compound & space group & case & theory & result \\
\hline
monoclinic Pt(NO₃)₂ (platinum dinitrate) & No. 14 & T = 300 K & r2SCAN+rVV10 & cubic anharmonic force as a percentage of the harmonic force at classical thermal displacements 12 \\
monoclinic Mn₂FeP₃O₁₂ & No. 15 & T = 300 K & r2SCAN+U & cubic anharmonic force as a percentage of the harmonic force at classical thermal displacements 14; Γ_4ph as a percentage of Γ_total for heat-carrying phonons 25; percentage contribution of tunneling to thermal conductivity 50 \\
tetragonal Sr₄LiSi₄N₈F & No. 104 & T = 300 K & r²SCAN & cubic anharmonic force as a percentage of the harmonic force at classical thermal displacements 13; Γ_4ph as a percentage of Γ_total for heat-carrying phonons 6; percentage contribution of tunneling to thermal conductivity 11 \\
rhombohedral CrMn₂GeS₆ & No. 146 & T = 600 K & r²SCAN & cubic anharmonic force as a percentage of the harmonic force at classical thermal displacements 26; Γ_4ph as a percentage of Γ_total for heat-carrying phonons 9; percentage contribution of tunneling to thermal conductivity 23 \\
Sr2Pd2In & C2/c & at 300 K & r²SCAN & cubic anharmonic force as a percentage of the harmonic force at classical thermal displacements 23; Γ_4ph as a percentage of Γ_total for heat-carrying phonons 10; percentage contribution of tunneling to thermal conductivity 7 \\
CaSiTeO6 & P312 & at 300 K & r²SCAN & cubic anharmonic force as a percentage of the harmonic force at classical thermal displacements 11; Γ_4ph as a percentage of Γ_total for heat-carrying phonons 3; percentage contribution of tunneling to thermal conductivity 1 \\
monoclinic PdMgBi₂O₆ & No. 14 & T = 600 K & r²SCAN & cubic anharmonic force as a percentage of the harmonic force at classical thermal displacements 21; Γ_4ph as a percentage of Γ_total for heat-carrying phonons 10; percentage contribution of tunneling to thermal conductivity 32 \\
Mg3WN3 & Cmcm & at 600 K & r²SCAN & cubic anharmonic force as a percentage of the harmonic force at classical thermal displacements 22; Γ_4ph as a percentage of Γ_total for heat-carrying phonons 8; percentage contribution of tunneling to thermal conductivity 10 \\
rock-salt KCl & Fm-3m & at 300 K & r2SCAN+rVV10 & cubic anharmonic force as a percentage of the harmonic force at classical thermal displacements 29; Γ_4ph as a percentage of Γ_total for heat-carrying phonons 31; percentage contribution of tunneling to thermal conductivity 2 \\
orthorhombic Cu₃CaO₄ & No. 65 & T = 300 K & r²SCAN & cubic anharmonic force as a percentage of the harmonic force at classical thermal displacements 20; Γ_4ph as a percentage of Γ_total for heat-carrying phonons 13; percentage contribution of tunneling to thermal conductivity 9 \\
orthorhombic La₂Ba₂Se₅ & No. 64 & T = 600 K & r2SCAN+rVV10 & cubic anharmonic force as a percentage of the harmonic force at classical thermal displacements 24; Γ_4ph as a percentage of Γ_total for heat-carrying phonons 12; percentage contribution of tunneling to thermal conductivity 30 \\
trigonal InSiO₃ & No. 162 & T = 300 K & r²SCAN & cubic anharmonic force as a percentage of the harmonic force at classical thermal displacements 11; Γ_4ph as a percentage of Γ_total for heat-carrying phonons 3; percentage contribution of tunneling to thermal conductivity 1 \\
spinel cadmium ferrite & - & T = 300 K & r2SCAN+U & cubic anharmonic force as a percentage of the harmonic force at classical thermal displacements 17; Γ_4ph as a percentage of Γ_total for heat-carrying phonons 5; percentage contribution of tunneling to thermal conductivity 6 \\
trigonal Be₂CaP₂ & No. 164 & T = 300 K & r²SCAN & cubic anharmonic force as a percentage of the harmonic force at classical thermal displacements 19; Γ_4ph as a percentage of Γ_total for heat-carrying phonons 6; percentage contribution of tunneling to thermal conductivity 1 \\
tetragonal Cu₂Ca₃O₄Br₂ & No. 139 & T = 300 K & r2SCAN+rVV10 & cubic anharmonic force as a percentage of the harmonic force at classical thermal displacements 17; Γ_4ph as a percentage of Γ_total for heat-carrying phonons 10; percentage contribution of tunneling to thermal conductivity 7 \\
orthorhombic Mg₂OS & No. 59 & T = 600 K & r²SCAN & cubic anharmonic force as a percentage of the harmonic force at classical thermal displacements 20; Γ_4ph as a percentage of Γ_total for heat-carrying phonons 22; percentage contribution of tunneling to thermal conductivity 13 \\
rhombohedral Ca₃WO₆ (tricalcium tungstate) & No. 148 & T = 300 K & r²SCAN & cubic anharmonic force as a percentage of the harmonic force at classical thermal displacements 16; Γ_4ph as a percentage of Γ_total for heat-carrying phonons 3; percentage contribution of tunneling to thermal conductivity 7 \\
BaAu2SiSe3S & P1 & at 600 K & r2SCAN+rVV10 & cubic anharmonic force as a percentage of the harmonic force at classical thermal displacements 28; Γ_4ph as a percentage of Γ_total for heat-carrying phonons 24; percentage contribution of tunneling to thermal conductivity 21 \\
chalcopyrite SnBeP₂ & - & T = 300 K & r²SCAN & cubic anharmonic force as a percentage of the harmonic force at classical thermal displacements 15; Γ_4ph as a percentage of Γ_total for heat-carrying phonons 7; percentage contribution of tunneling to thermal conductivity 0.00 \\
pyrochlore ytterbium stannate & - & T = 600 K & r²SCAN & cubic anharmonic force as a percentage of the harmonic force at classical thermal displacements 20; Γ_4ph as a percentage of Γ_total for heat-carrying phonons 12; percentage contribution of tunneling to thermal conductivity 26 \\
Li2SiO3 & Cmc21 & at 600 K & r²SCAN & cubic anharmonic force as a percentage of the harmonic force at classical thermal displacements 22; Γ_4ph as a percentage of Γ_total for heat-carrying phonons 13; percentage contribution of tunneling to thermal conductivity 13 \\
cubic SnAuLa & No. 216 & T = 600 K & r²SCAN & cubic anharmonic force as a percentage of the harmonic force at classical thermal displacements 23; Γ_4ph as a percentage of Γ_total for heat-carrying phonons 23; percentage contribution of tunneling to thermal conductivity 6 \\
alpha-aluminum oxide & No. 167 & T = 600 K & r²SCAN & cubic anharmonic force as a percentage of the harmonic force at classical thermal displacements 14; Γ_4ph as a percentage of Γ_total for heat-carrying phonons 7; percentage contribution of tunneling to thermal conductivity 7 \\
trigonal V₂Cr₄O₉ & No. 165 & T = 600 K & r2SCAN+U & cubic anharmonic force as a percentage of the harmonic force at classical thermal displacements 21; Γ_4ph as a percentage of Γ_total for heat-carrying phonons 5; percentage contribution of tunneling to thermal conductivity 11 \\
monoclinic Cr₁₁K₃S₁₈ & No. 12 & T = 600 K & r²SCAN & cubic anharmonic force as a percentage of the harmonic force at classical thermal displacements 23; Γ_4ph as a percentage of Γ_total for heat-carrying phonons 22; percentage contribution of tunneling to thermal conductivity 17 \\
marinite lithium manganese sulfate & - & T = 300 K & r2SCAN+U & cubic anharmonic force as a percentage of the harmonic force at classical thermal displacements 14 \\
tetragonal ZrSiO₄ (zirconium orthosilicate) & No. 141 & T = 600 K & r²SCAN & cubic anharmonic force as a percentage of the harmonic force at classical thermal displacements 17; Γ_4ph as a percentage of Γ_total for heat-carrying phonons 8; percentage contribution of tunneling to thermal conductivity 6 \\
cubic La₂SrO₄ & No. 227 & T = 300 K & r²SCAN & cubic anharmonic force as a percentage of the harmonic force at classical thermal displacements 17; Γ_4ph as a percentage of Γ_total for heat-carrying phonons 5; percentage contribution of tunneling to thermal conductivity 4 \\
cubic ordered GaSb₀.₂₅As₀.₇₅ & No. 215 & T = 600 K & r2SCAN+rVV10 & cubic anharmonic force as a percentage of the harmonic force at classical thermal displacements 24; Γ_4ph as a percentage of Γ_total for heat-carrying phonons 19; percentage contribution of tunneling to thermal conductivity 2 \\
monoclinic RuNd₂NaO₆ & No. 14 & T = 300 K & r²SCAN & cubic anharmonic force as a percentage of the harmonic force at classical thermal displacements 16; Γ_4ph as a percentage of Γ_total for heat-carrying phonons 8; percentage contribution of tunneling to thermal conductivity 11 \\
monoclinic Ga₂Ag₂TeS₃ & No. 5 & T = 300 K & r²SCAN & cubic anharmonic force as a percentage of the harmonic force at classical thermal displacements 22; Γ_4ph as a percentage of Γ_total for heat-carrying phonons 23; percentage contribution of tunneling to thermal conductivity 19 \\
rhombohedral GaS (gallium(II) sulfide) & No. 166 & T = 600 K & r2SCAN+rVV10 & cubic anharmonic force as a percentage of the harmonic force at classical thermal displacements 23; Γ_4ph as a percentage of Γ_total for heat-carrying phonons 18; percentage contribution of tunneling to thermal conductivity 1 \\